First-principles data

Compound & Functional & r2SCAN-calculated average linear thermal expansivity at T = 300 K [ppm/°C] & Average linear thermal expansion coefficient from 300 to 1000 K calculated with r2SCAN [ppm/°C] & Average Grüneisen parameter at 300 K (r2SCAN) & (∂P/∂T)_V at 300 K (r2SCAN) [MPa/K] \\
\hline
pyrochlore Y$_{2}$Pt$_{2}$O$_{7}$ & r²SCAN, quasi-harmonic to first order & 6.0 & 7.3 & 1.44 & 3.70 \\